ZrAg₂CuLiSe₄ in No. 111 / TM / unit cell volume 212.7 Å³ / number of atoms in the cell 9
Ag₃Zr in No. 194 / AM05 / unit cell volume 145.5 Å³ / number of formula units Z 2
CdGeTeO₆ in No. 149 / r²SCAN0 / unit cell volume 105.6 Å³ / number of atoms in the cell 9 / volume per atom 11.73 Å³
AlMoSb in No. 107 / LDA / unit cell volume (6 atoms) 99.14 Å³
Y3CdN in Pm-3m / r²SCAN+rVV10 / unit cell volume (5 atoms) 111.1 Å³
LiCaZn in C2/m / r2SCAN / unit cell volume 279.8 Å³ / number of formula units Z 4
MnNaK₂H₅ in No. 140 / r2SCAN / unit cell volume (Z = 4) 620.3 Å³
TaZr₂Te₆ in No. 12 / r2SCAN / unit cell volume 558.5 Å³ / number of formula units Z 2
AgBiO₂ in No. 166 / optB88-vdW / unit cell volume (hexagonal axes) 232.0 Å³ / number of formula units Z 3 / volume per atom 19.34 Å³
Sr₃BaCs₄As₄O₁₂ in No. 1 / r2SCAN / unit cell volume (24 atoms) 528.2 Å³
AuTlS₂ in No. 100 / r2SCAN / unit cell volume (Z = 2) 203.1 Å³
GaMg₃N in No. 221 / PBEsol / unit cell volume 77.35 Å³ / number of formula units Z 1
BeZnHg4S2Se4 in Cm / PBEsol / unit cell volume 577.7 Å³ / number of atoms in the cell 24
SnFr₂Cl₆ in No. 225 / r²SCAN+rVV10 / unit cell volume (36 atoms) 1137 Å³
Ca₄H₆BrCl in No. 12 / PBEsol (remark: doubtful: it relaxed to a cell whose proportions differ from the given one's by over 8%) / unit cell volume (24 atoms) 335.3 Å³
Li₆AsPO₈ in No. 6 / PBE / unit cell volume 166.1 Å³ / number of formula units Z 1
InGa3P2As2 in Cm / HSE06 / unit cell volume 366.6 Å³ / number of formula units Z 2
TaLi₃SSe₃ in No. 160 / PBEsol / unit cell volume (hexagonal axes) 700.8 Å³ / number of atoms in the cell 24
Al₂La₃Mg in No. 164 / PBEsol / unit cell volume (12 atoms) 327.8 Å³ / volume per atom 27.32 Å³
AgAuZr₂ in No. 139 / PET-OMat-S (machine-learned potential) / unit cell volume 157.3 Å³ / number of atoms in the cell 8 / volume per atom 19.66 Å³
Sc₃MgS in No. 65 / r2SCAN / unit cell volume (20 atoms) 459.8 Å³
WO₃ in No. 221 / PBEsol / unit cell volume 55.21 Å³ / number of atoms in the cell 4 / volume per atom 13.80 Å³
TaAs in No. 225 / r2SCAN / unit cell volume (Z = 4) 144.4 Å³
orthorhombic BaGe₂ / r2SCAN / unit cell volume (24 atoms) 735.4 Å³
ScLiO₂ in No. 141 / r2SCAN / unit cell volume 161.8 Å³ / number of formula units Z 4 / volume per atom 10.11 Å³
Sn₆Re₆Lu in No. 191 / PBEsol / unit cell volume 239.7 Å³ / number of atoms in the cell 13
Ge₂Mg₂Se₃Te in No. 8 / r2SCAN / unit cell volume 375.5 Å³ / number of formula units Z 2 / volume per atom 23.47 Å³
In₂Sr₃BaO₆Cl₂ in No. 4 / r²SCAN+rVV10 / unit cell volume (28 atoms) 492.5 Å³
Ti₂SrPbO₆ in No. 123 / MACE-MPA-0 (machine-learned potential) / unit cell volume 124.3 Å³ / number of atoms in the cell 10 / volume per atom 12.43 Å³
HgCd₂La₃ in No. 164 / PET-MAD-S 1.6 (machine-learned potential) / unit cell volume (Z = 1) 179.7 Å³ / volume per atom 29.94 Å³
CuMgAs in No. 194 / vdW-DF3-opt1 / unit cell volume 101.4 Å³ / number of formula units Z 2 / volume per atom 16.90 Å³
La3P2Te in C2/m / r2SCAN / unit cell volume 716.4 Å³ / number of formula units Z 4 / volume per atom 29.85 Å³